First-principles data

CdSc$_4$C$_2$S (P$\bar{6}$m2); PET-OMat-S (machine-learned potential); lowest optical phonon frequency at Γ (imaginary shown as negative): 54.55 1/cm
Cs$_2$TiF$_4$Cl$_2$ (C2/m), under 1 GPa; DFT (PBEsol); lowest optical phonon frequency at Γ (imaginary shown as negative): 22.18 1/cm
TlGaF6 (R-3); SevenNet-0 (machine-learned potential); lowest optical phonon frequency at Γ (imaginary shown as negative): 105.8 1/cm
Fe$_2$Pt$_3$Ni (C2/m); EAM (force field); lowest optical phonon frequency at Γ (imaginary shown as negative): 72.79 1/cm
CaSnTeO6 (P312); DFT (PBEsol); lowest optical phonon frequency at Γ (imaginary shown as negative): 122.7 1/cm; ε$_∞$ (isotropic average): 3.657; direction-averaged lattice contribution to the thermal conductivity at 300 K: 8.109 W/m·K; κ$_L$ perpendicular to c at 300 K: 10.09 W/m·K; lattice thermal conductivity κ$_L$ along c at 300 K: 4.142 W/m·K; mean phonon thermal conductivity κ$_{ph}$ at 300 K, excluding phonon-isotope scattering: 8.274 W/m·K
SrNbOsGa (F$\bar{4}$3m); DFT (r2SCAN); lowest optical phonon frequency at Γ (imaginary shown as negative): 120.2 1/cm
RuGa$_2$ (Fddd), under 1.5 GPa; DFT (r2SCAN); lowest optical phonon frequency at Γ (imaginary shown as negative): 80.85 1/cm
Pt$_2$Pd$_3$ (I4/mmm), biaxial ε$_∥$ = +0.5%, (110) plane; hybrid DFT (HSE06); lowest optical phonon frequency at Γ (imaginary shown as negative): 60.78 1/cm
Si$_5$C$_3$ (R3m); DFT (r2SCAN); lowest optical phonon frequency at Γ (imaginary shown as negative): 107.6 1/cm
Ba$_2$MnSeO$_6$ (P4/mmm); DFT (PBEsol) (remark: not the ground state); lowest optical phonon frequency at Γ (imaginary shown as negative): -488.5 1/cm
ScMoN3 (Cmcm); PET-OMAD-S (machine-learned potential); lowest optical phonon frequency at Γ (imaginary shown as negative): 78.70 1/cm; direction-averaged lattice contribution to the thermal conductivity at 300 K: 7.096 W/m·K; mean phonon thermal conductivity κ$_{ph}$ at 300 K, excluding phonon-isotope scattering: 7.179 W/m·K
MgLaNi2Sb2 (P-3m1); DFT (r2SCAN); lowest optical phonon frequency at Γ (imaginary shown as negative): 74.75 1/cm
PbSn$_2$ZnTe$_4$ (C2/m), same cell size and shape as CdSn$_2$ZnTe$_4$; PET-MAD-S 1.6 (machine-learned potential); lowest optical phonon frequency at Γ (imaginary shown as negative): 34.86 1/cm
HfTi$_2$Au (P4/mmm), same cell size and shape as HfZr$_2$Au; hybrid DFT (HSE06); lowest optical phonon frequency at Γ (imaginary shown as negative): 30.21 1/cm
Mg$_2$AgInSe$_4$ (I$\bar{4}$2m); DFT (r2SCAN); lowest optical phonon frequency at Γ (imaginary shown as negative): 46.50 1/cm; direction-averaged lattice contribution to the thermal conductivity at 300 K: 2.457 W/m·K; κ$_L$ perpendicular to c at 300 K: 2.570 W/m·K; lattice thermal conductivity κ$_L$ along c at 300 K: 2.230 W/m·K; mean phonon thermal conductivity κ$_{ph}$ at 300 K, excluding phonon-isotope scattering: 2.489 W/m·K
NaLi$_2$AcP$_2$ (P$\bar{3}$m1), biaxial ε$_∥$ = -3%, (0001) plane; DFT (PBEsol); lowest optical phonon frequency at Γ (imaginary shown as negative): 107.1 1/cm
ordered BeCd$_{0.5}$Hg$_{0.5}$S$_2$ (I$\bar{4}$); DFT (PBEsol); lowest optical phonon frequency at Γ (imaginary shown as negative): 57.77 1/cm; ε$_∞$ (isotropic average): 6.717; direction-averaged lattice contribution to the thermal conductivity at 300 K: 4.162 W/m·K; κ$_L$ perpendicular to c at 300 K: 4.508 W/m·K; mean phonon thermal conductivity κ$_{ph}$ at 300 K, excluding phonon-isotope scattering: 4.230 W/m·K; static refractive index n(0) averaged over directions: 2.592
TiIrCu4 (F-43m); PET-MAD-S 1.6 (machine-learned potential); lowest optical phonon frequency at Γ (imaginary shown as negative): 99.31 1/cm
AgPtPd$_2$ (P4/mmm); PET-OMAD-S (machine-learned potential); lowest optical phonon frequency at Γ (imaginary shown as negative): 128.2 1/cm
MgSiO$_3$ post-perovskite (Cmcm); r2SCAN+D3(BJ); lowest optical phonon frequency at Γ (imaginary shown as negative): 216.1 1/cm; direction-averaged lattice contribution to the thermal conductivity at 300 K: 18.33 W/m·K; mean phonon thermal conductivity κ$_{ph}$ at 300 K, excluding phonon-isotope scattering: 18.68 W/m·K [lab value: MgSiO3 (enstatite, Pbca): thermal conductivity = 4.5 W/(m K) (298 K, average of literature measurements, mostly 20-35 C)]
Cu$_2$CdSiSe$_4$ (Pmn2$_1$), +1% uniaxial deformation along [010]; DFT (PBEsol); lowest optical phonon frequency at Γ (imaginary shown as negative): 39.33 1/cm
MnPd$_2$ (C2/m); DFT (PBEsol) (remark: not the ground state); lowest optical phonon frequency at Γ (imaginary shown as negative): 103.3 1/cm
B19 TiAu, biaxial ε$_∥$ = +0.5%, (001) plane; DFT (r2SCAN); lowest optical phonon frequency at Γ (imaginary shown as negative): 71.89 1/cm
ordered Mg$_{0.5}$Zn$_{0.5}$Lu (Fm$\bar{3}$m); hybrid DFT (HSE06); lowest optical phonon frequency at Γ (imaginary shown as negative): 99.84 1/cm
Ir$_3$Cu$_5$ (P4mm); SevenNet-l3i5 (machine-learned potential); lowest optical phonon frequency at Γ (imaginary shown as negative): 89.42 1/cm
Pb5Sb2OTe (P4/mmm); N12; lowest optical phonon frequency at Γ (imaginary shown as negative): -99.68 1/cm
ordered CaSe$_{0.8}$Te$_{0.2}$ (I4/m), biaxial ε$_∥$ = -2%, (001) plane; DFT (r2SCAN); lowest optical phonon frequency at Γ (imaginary shown as negative): 77.02 1/cm; ε$_∞$ (isotropic average): 5.344; static refractive index n(0) averaged over directions: 2.312; birefringence n$_∥$ − n$_⊥$ relative to the optic axis: -0.015
C$_{18}$H$_8$B$_2$N$_4$O$_4$ (P$\bar{1}$), under 2 GPa; CHGNet 0.3.0+D3(BJ) (machine-learned potential); lowest optical phonon frequency at Γ (imaginary shown as negative): -41.10 1/cm
CuSnSb (P3m1); DFT (r2SCAN); lowest optical phonon frequency at Γ (imaginary shown as negative): 92.08 1/cm
YPt3P (P4mm); HSEsol; lowest optical phonon frequency at Γ (imaginary shown as negative): 80.63 1/cm
TiZnBi (I4/mmm), [110]–[001] shear strain: +1.8%; DFT (PBEsol); lowest optical phonon frequency at Γ (imaginary shown as negative): 66.44 1/cm
Mg$_3$Zn$_3$SiO$_8$ (C2/m); SevenNet-l3i5 (machine-learned potential); lowest optical phonon frequency at Γ (imaginary shown as negative): 73.64 1/cm